Simulation summary

Crystal, Symmetry, System, Theory, Minimum plasma energy over polarizations [eV], "Principal plasma energy ratio ħω_p,mid/ħω_p,max", 555 nm reflectivity [%], −Re(ε)/Im(ε) at a wavelength of 555 nm, Lightness in CIE L*a*b* colour space, a* (CIE 1976 L*a*b*)
Sc17CO6N10, C2/m, "wavelength: 555, thickness: 200", DFT-PBEsol, 3.10, 0.72, 12, 0.00, 42, 3